Calculated properties

r²SCAN+rVV10 shifted to the HSE06 gap gives RbCdGeAs2 [P-1] a theoretical onset above band gap of 0.35 eV, an onset of direct absorption at 10 per μm of 2.10 eV, a direct absorption at 589 nm of 10 per μm and an efficiency of an ideal solar cell 0.5 μm thick by direct absorption of 23.7 %.
r²SCAN with HSE06 band edges predicts that a Si self-interstitial in Ba5 N6 Si2 [P2_12_12_1, No. 19] (assuming phase equilibrium with the bulk decomposition products) has a formation energy with Fermi level at valence band top (charge +1) of 2.93 eV and a formation energy with Fermi level at valence band top (charge 0) of 4.71 eV.
r²SCAN+rVV10 predicts that Au1 Sc1 Sr1 Te3 [Pnma, No. 62] has a quadrupole coupling size (Sc) of 7.21 MHz and a highest NQR line (Sc) of 1.53 MHz.
r²SCAN+rVV10 shifted to the HSE06 gap gives CdC4N2H4Cl2 [C2/m, No. 12] an onset of direct absorption at 1 per μm of 4.17 eV, a theoretical onset above band gap of 0.33 eV, an onset of direct absorption at 10 per μm of 4.30 eV, a direct absorption at 589 nm of 0.00 per μm and an efficiency of an ideal solar cell 0.5 μm thick by direct absorption of 0.0 %.